DFT results

We ran r2SCAN+rVV10 on Hg2Ta2O7 (Fd-3m) and found that its theoretical smallest valence-to-conduction band separation at the same k-point is 1.62 eV.
We ran r2SCAN+U on Lu2FeO4 (I41/amd) and found that its density ρ is 8.14 g cm⁻³ and its signed distance to the hull of all other phases (positive above) is 127 meV atom⁻¹.
When CoRhO2(OH)2 (Pm) is calculated with HSE06, the theoretical bandgap energy is 2.61 eV.
We ran PBEsol on fcc rhodium and found that its lattice parameter a is 3.783 Å, its density ρ is 12.62 g cm⁻³, its mean distance to the closest neighbouring atom is 2.675 Å, its min. Rh–1NN distance is 2.675 Å and its maximum distance from Rh to its first-shell neighbors is 2.675 Å. In the lab, Rh (Fm-3m) shows a = 3.796 Å (fcc, 293 K) and a density of 12.43 g/cm³ (fcc, 298 K).